First-principles data

When KZn4P3 [R-3m] is calculated with r²SCAN, the heat of formation is -0.41 eV/atom.
We ran r2SCAN with HSE06 band edges on the point defect Vac_K in KNd(SO4)2·H2O [P21/c, #14] (in the growth regime where the defect forms most readily) (remark: further charges may be stable) and found that its E_f(q = 0, E_F = E_VBM) is 1.86 eV and its E_f(q = -1, E_F = E_VBM) is 3.59 eV.
When SrMg3Ga2 [C2/m] is calculated with r²SCAN, the 46 component of the elastic stiffness tensor in Voigt notation is -0.2 GPa.
When YCo2SiP [I4mm, #107] is calculated with r²SCAN, the partial DOS of Y 4d states at E_F per eV and Y atom is 0.37, the partial DOS of Co 3d states at E_F per eV and Co atom is 0.55, the partial DOS of Si 3p states at E_F per eV and Si atom is 0.19 and the partial DOS of P 3p states at E_F per eV and P atom is 0.14.
We ran r²SCAN on the TlBi7In3IrTa4O28(100) surface [P1, #1] (remark: may be polar) and found that its surface energy per unit area is 0.91 J m-2.
When the vanadium selenide V2Se5 [C2/c, #15] is calculated with r²SCAN (remark: doubtful), the heat of formation is -0.66 eV/atom.
We ran r²SCAN on intermetallic Cu2AgGa8 [C2/m, #12] and found that its unscreened Drude plasma energy is 6.15 eV, its lowest unscreened intraband plasma energy over electric-field directions is 5.82 eV, its lowest bulk plasmon energy is 13.30 eV, its plasmonic figure of merit −ε′/ε″ at 633 nm is 0.94, its solar absorptance at zero transmittance is 19 % and its daylight transmittance of a 10 nm film is 12 %.
When Y2Fe3Ir [P63/mmc] is calculated with r2SCAN + SOC, the spin contribution to the magnetization is 0.77 T.
We ran r2SCAN+rVV10 on the potassium strontium bromide KSr3Br7 [Cmcm, #63] and found that its energy above the convex hull is 84 meV/atom, its energy of cohesion is 3.83 eV/atom and its mass density is 3.60 g/cm3.
When the zinc indium telluride ZnIn2Te4 [I-4, #82] is calculated with r2SCAN+rVV10, the lowest Γ-point optical vibrational wavenumber is 51 cm^-1, the highest zone-centre phonon wavenumber with the longitudinal-optical (LO) correction is 194 cm^-1 and the 1/ε_∞ − 1/ε_0 is 0.0287.
When Sr8Ag7Cu(AsO4)8 [Cmm2, #35] is calculated with r2SCANh, the magnetic moment per atom is 0.00 μB/atom.
We ran HSE06 on ScHf3C2S2 [P3m1, #156] (remark: doubtful: it includes the strain energy of another functional's geometry) and found that its heat of formation is -1.49 eV/atom.
When the point defect Hg_Se in Hg3Se2Cl2 [I213, #199] (in the growth regime where the defect forms most readily) is calculated with r2SCAN+rVV10 with HSE06 band edges, the ΔH_f (E_F = E_VBM + E_g/2) is 0.84 eV.
We ran r²SCAN on the calcium scandium osmium oxide Ca2ScOsO6 [P21/c, #14] and found that its 11 component of the elastic stiffness tensor in Voigt notation is 266 GPa, its 12 component of the elastic stiffness tensor in Voigt notation is 142 GPa, its 13 component of the elastic stiffness tensor in Voigt notation is 96.8 GPa, its 22 component of the elastic stiffness tensor in Voigt notation is 296 GPa, its 23 component of the elastic stiffness tensor in Voigt notation is 96.9 GPa and its 33 component of the elastic stiffness tensor in Voigt notation is 320 GPa.
When C16H14CdN4O2Se2 [P21/c, #14] is calculated with HSE06, the calculated band-gap energy is 3.43 eV.
When the calcium beryllium oxide Ca12Be17O29 [F-43m, #216] (temperature: 600 K) is calculated with r²SCAN, the cubic force at classical thermal amplitudes (% of harmonic) is 21, the % of heat-carrying phonon scattering from 4ph processes is 6 and the percentage of lattice thermal conductivity from wave-like tunnelling is 30.